DFT results

1. Mg4RhCu3 [P4/mmm]: r²SCAN E_above_hull 59 meV atom⁻¹, E_coh 3.18 eV per atom, density of states at the Fermi level 0.42 per eV per atom, bare electronic specific heat coefficient γ 7.92 mJ/(mol K²), density ρ 5.40 g/cm^3
2. tetragonal CaIr3Ga4 [P4/mmm, #123]: r²SCAN E_above_hull 72 meV atom⁻¹, E_coh 4.89 eV per atom, density of states at the Fermi level 0.44 per eV per atom, bare electronic specific heat coefficient γ 8.24 mJ/(mol K²), density ρ 10.41 g/cm^3, formation energy per atom including spin-orbit coupling -0.522 eV per atom
3. YRh3O6 [Cmmm]: r²SCAN E_above_hull 40 meV atom⁻¹, E_coh 5.38 eV per atom, density of states at the Fermi level 0.27 per eV per atom, bare electronic specific heat coefficient γ 6.3 mJ/(mol K²), density ρ 7.05 g/cm^3
4. trigonal SrCaCu2Ga2 [P-3m1, #164]: r²SCAN E_above_hull 62 meV atom⁻¹, E_coh 3.20 eV per atom, density of states at the Fermi level 0.65 per eV per atom, bare electronic specific heat coefficient γ 9.18 mJ/(mol K²), density ρ 4.96 g/cm^3